First-principles data

| crystal | symmetry | method | cell volume [Å³] | number of atoms in the cell |
|---|---|---|---|---|
| Zn2SeO | P-4m2, #115 | LDA | 63.98 | 4 |